DFT results

* chalcopyrite CuAlS$_2$: a fit to the RPA's screening (on r²SCAN's bands) inverse screening length μ 1.29 Å⁻¹
* scheelite-type BaMoO$_4$: a fit to the RPA's screening (on r²SCAN's bands) inverse screening length μ 1.36 Å⁻¹
* La$_2$Si$_3$O$_9$ in P6$_3$/m: a fit to the RPA's screening (on r²SCAN's bands) inverse screening length μ 1.38 Å⁻¹
* Cd$_5$Se$_4$S in P3m1: a fit to the RPA's screening (on r²SCAN's bands) inverse screening length μ 1.17 Å⁻¹